1. Heusler Co2TiSi: vdW-DF2 μ_spin(Co) 1.03 Bohr magnetons, μ_spin(Ti) 0.01 Bohr magnetons